Calculated properties

formula	symmetry	method	L* (CIELAB colour)	CIELAB a* (+ red, − green)	b* value	metric chroma C*ab
Ta4CuSe8	P63/mmc, hexagonal	r²SCAN	63	0.00	-5	5